{"formula": "ScCu6Al", "sg": "Pm-3, cubic", "xc": "DFT (r2SCAN)", "mean Bader atomic volume of scandium [Å^3]": 9.8, "mean Bader atomic volume of copper [Å^3]": 14.4, "mean Bader atomic volume of aluminum [Å^3]": 8.2}
{"formula": "Pb2CdPtO6", "sg": "Cmmm, orthorhombic", "xc": "DFT (r2SCAN)", "formation energy from the elements [eV atom⁻¹]": -1.0}
{"formula": "Hf5Fe2Cu", "sg": "P3m1", "xc": "DFT (r2SCAN)", "volumetric mass density [g/cc]": 12.44, "energy relative to competing phases [meV/atom]": 55, "cohesive energy [eV atom⁻¹]": 5.73, "electronic density of states at the Fermi level N(EF) [per eV per atom]": 0.62}
{"formula": "Y3CuGeS7", "sg": "P63, hexagonal", "xc": "DFT (r2SCAN)", "formation energy from the elements [eV atom⁻¹]": -1.7}
{"formula": "Ba2MnF6", "sg": "I4/mmm, tetragonal", "xc": "r2SCAN+U", "band gap pressure coefficient [meV/GPa]": 35.2, "calculated band-gap deformation potential dE_g/d ln V [eV]": -2.05, "calculated slope of the minimum direct gap vs. ln(V/V0) [eV]": -2.07, "volume scaling exponent of the magnetic moment": 0.03, "bulk modulus [GPa]": 58.3}
{"formula": "Y2SnC", "sg": "R-3m, rhombohedral", "xc": "PET-OMat-S (machine-learned potential)", "remark": "without LO-TO splitting", "highest phonon wavenumber at q = 0 (without LO–TO splitting) [1/cm]": 431}
{"formula": "3C-SiC", "case": "point defect Al_Si", "xc": "DD-RSH-CAM", "acceptor ionization energy (0/1-) [eV]": 0.18, "acceptor level (0/1-) below Ec [eV]": 2.28, "experiment": "SiC (3C, F-43m): defect level above the valence band = 257 meV (for Al, acceptor, Si site, photoluminescence), defect level above the valence band = 254 meV (for Al, acceptor, photoluminescence)"}
{"formula": "Ba4ZnCd", "sg": "P4/mmm, tetragonal", "case": "superlattice with a 1 + 1 repeat", "xc": "DFT (r2SCAN)", "formation energy from the elements [eV atom⁻¹]": -0.2}